Formula, Space group, Functional, Result
Y2Cu4AlGe3, "P-4m2, tetragonal", r²SCAN, reflectance (450 nm) 50 %; reflectance (550 nm) 51 %; reflectance (633 nm) 49 %; reflectance (650 nm) 49 %
SrCaPd2As2, "P-3m1, trigonal", r²SCAN, field gradient Vzz (Sr) -2.09 ×10²¹ V/m²; field gradient's asymmetry (Sr) 0.00; quadrupole coupling size (Sr) 15.4 MHz; highest NQR line (Sr) 2.57 MHz; field gradient Vzz (Ca) -0.46 ×10²¹ V/m²; field gradient's asymmetry (Ca) 0.00